At the r2SCAN, quasi-harmonic to first order level, orthorhombic As2Rh5Th (Immm, No. 71) shows a mean linear thermal expansion at 300 K by r2SCAN of 10.2 10⁻⁶/K, a mean linear thermal expansion from 300 to 1000 K by r2SCAN of 10.7 10⁻⁶/K, a mean Grüneisen parameter at 300 K by r2SCAN of 2.45 and a thermal pressure coefficient at 300 K by r2SCAN of 5.84 MPa/K.